Formula & Space group & Theory & Result \\
\hline
Ti$_{4}$MnPt$_{5}$ & Pmmm, orthorhombic & DFT (r2SCAN) & sizes of spin moments (with spin-orbit coupling, Ti) 0.60 μB; sizes of spin moments (with spin-orbit coupling, Mn) 3.95 μB; net spin moment (with spin-orbit coupling) 1.33 μB per formula unit \\
Sc$_{4}$ZnC$_{2}$Sb & P$\bar{6}$m2, hexagonal & DFT (r2SCAN) & sizes of spin moments (with spin-orbit coupling, Zn) 0.18 μB; net spin moment (with spin-orbit coupling) 1.21 μB per formula unit \\
ZnFeIrO$_{6}$ & P$\bar{3}$1c, trigonal & r²SCAN+U & sizes of spin moments (with spin-orbit coupling, Fe) 3.49 μB; sizes of spin moments (with spin-orbit coupling, Ir) 0.80 μB \\
YbPO4 & I41/a & DFT (r2SCAN) & sizes of spin moments (with spin-orbit coupling, Yb) 0.77 μB; net spin moment (with spin-orbit coupling) 0.86 μB per formula unit \\
V$_{3}$FeIr$_{6}$ & P2$_{1}$/m, monoclinic & DFT (r2SCAN) & sizes of spin moments (with spin-orbit coupling, Fe) 2.95 μB; net spin moment (with spin-orbit coupling) 0.98 μB per formula unit \\
NpO(SO$_{4}$) & C2/c, monoclinic & r²SCAN+U & sizes of spin moments (with spin-orbit coupling, Np) 2.38 μB \\
KCdUCl$_{6}$ & P$\bar{3}$1c, trigonal & r²SCAN+U & sizes of spin moments (with spin-orbit coupling, U) 2.61 μB; net spin moment (with spin-orbit coupling) 2.90 μB per formula unit \\